First-principles data

r2SCAN meta-GGA predicts that the (100) surface of titanium diantimonide (TiSb2) (space group I4/mcm) (top layer Sb, then Ti) has a work function of 4.9 eV.

r2SCAN+rVV10 predicts that BSeTa(0001) surface (space group R-3m) has a work function of 4.9 eV.

r2SCAN meta-GGA gives the (01-13) surface of MgTa3N4 (space group P-3m1) a work function of 3.4 eV.

r2SCAN meta-GGA predicts that CaCuGeSi2Sr(010) surface (space group Fmmm) (top layer Sr0.5Ca (out of SrCa), then CuGeSi2) has a work function of 2.9 eV.

r2SCAN meta-GGA predicts that TiW3(10-17) surface (space group R-3m) has a work function of 4.0 eV.

r2SCAN+D3(BJ)-ATM predicts that SbVZr(001) surface (space group I4/mmm) (14.3 Å thick film) has a work function of 3.2 eV.

r2SCAN meta-GGA gives GaGeMn(100) surface (space group P4/nmm) (top layer GaGeMn, then GaGeMn) a work function of 4.2 eV.

r2SCAN meta-GGA gives AgThZn(10-13) surface (space group P63/mmc) a work function of 3.5 eV.

r2SCAN meta-GGA predicts that B7Fe2(110) surface (space group Pbam) (top layer FeB3, then Fe2B2) has a work function of 4.7 eV.

r2SCAN meta-GGA predicts that CeInPt4(110) surface (space group F-43m) (top layer CePt2In, then 2 Pt) has a work function of 3.5 eV.

r2SCAN+rVV10 predicts that SeSn4Sr3(310) surface (space group I4/mcm) has a work function of 3.7 eV.

r2SCAN meta-GGA gives AsDyTe(102) surface (space group Pnma) (top layer As, then Te) a work function of 4.5 eV.

r2SCAN meta-GGA predicts that D03 Co3Fe(331) surface has a work function of 4.5 eV.

r2SCAN meta-GGA predicts that Ga3Rh2Sr(110) surface (space group Cmcm) has a work function of 3.5 eV.

r2SCAN+rVV10 gives Bi3OTe3(0001) surface (space group P63/m) a work function of 4.1 eV.

r2SCAN meta-GGA gives Ca3O12Ti4Y(100) surface (space group Pm) (top layer 2 O, then O, CaYTi2, O, 2 O, 2 O and O) a work function of 2.8 eV.